Simulation summary

[r²SCAN] Ag2CuAsO4 (P1, no. 1): ∂E_g/∂p = -4.0 meV/GPa, theoretical bandgap volume deformation potential α_V = 0.28 eV, theoretical hydrostatic deformation potential of the lowest direct gap (dE/d ln V) = 0.89 eV, bulk modulus of elasticity = 71.6 GPa
[r²SCAN] Ag5Rh2F12 (C2/m, no. 12): ∂E_g/∂p = -14.8 meV/GPa, theoretical bandgap volume deformation potential α_V = 0.79 eV, theoretical hydrostatic deformation potential of the lowest direct gap (dE/d ln V) = 0.53 eV, volume dependence of the magnetic moment, ∂ln m/∂ln V = 0.54, bulk modulus of elasticity = 53.5 GPa
[r2SCAN+rVV10] C10H15N3O4 (Pc, no. 7): ∂E_g/∂p = -121 meV/GPa, theoretical bandgap volume deformation potential α_V = 1.64 eV, theoretical hydrostatic deformation potential of the lowest direct gap (dE/d ln V) = 1.13 eV, bulk modulus of elasticity = 13.6 GPa
[r2SCAN+rVV10] Sr2P2S6·10H2O (P-1, no. 2): ∂E_g/∂p = 60.3 meV/GPa, theoretical bandgap volume deformation potential α_V = -1.66 eV, theoretical hydrostatic deformation potential of the lowest direct gap (dE/d ln V) = -1.66 eV, bulk modulus of elasticity = 27.5 GPa
[r2SCAN+U] Co2(SO4)3 (R-3c): ∂E_g/∂p = 54.7 meV/GPa, theoretical bandgap volume deformation potential α_V = -2.82 eV, theoretical hydrostatic deformation potential of the lowest direct gap (dE/d ln V) = -2.72 eV, volume dependence of the magnetic moment, ∂ln m/∂ln V = -0.03, bulk modulus of elasticity = 51.6 GPa
[r²SCAN] BaCaCoN2 (C2/m, no. 12): ∂E_g/∂p = -25.4 meV/GPa, theoretical bandgap volume deformation potential α_V = 1.42 eV, theoretical hydrostatic deformation potential of the lowest direct gap (dE/d ln V) = 0.94 eV, volume dependence of the magnetic moment, ∂ln m/∂ln V = 0.49, bulk modulus of elasticity = 56.0 GPa
[r2SCAN+rVV10] C4H3Cl4O4Rb (P-1, no. 2): ∂E_g/∂p = -29.8 meV/GPa, theoretical bandgap volume deformation potential α_V = 0.39 eV, theoretical hydrostatic deformation potential of the lowest direct gap (dE/d ln V) = 0.09 eV, bulk modulus of elasticity = 13.1 GPa
[r2SCAN+U] infinite-layer SrFeO2 (P4/mmm): ∂E_g/∂p = -22.5 meV/GPa, theoretical bandgap volume deformation potential α_V = 2.45 eV, theoretical hydrostatic deformation potential of the lowest direct gap (dE/d ln V) = 2.87 eV, volume dependence of the magnetic moment, ∂ln m/∂ln V = 0.10, bulk modulus of elasticity = 109 GPa
[r2SCAN+rVV10] 2H-tungsten disulfide (P6_3/mmc, no. 194): ∂E_g/∂p = -111 meV/GPa, theoretical bandgap volume deformation potential α_V = 3.94 eV, theoretical hydrostatic deformation potential of the lowest direct gap (dE/d ln V) = -0.53 eV, bulk modulus of elasticity = 35.5 GPa; vs observed: bulk modulus = 61 GPa